At the r²SCAN level, Li2PdS2 (Cmc2_1) shows a unit cell volume of 341.6 Å³, a number of atoms in the cell of 20 and a volume per atom of 17.08 Å³.
According to GGA-PBEsol, SrYAu2Zn2 (C2/m) has a unit cell volume of 266.4 Å³ and a number of atoms in the cell of 12.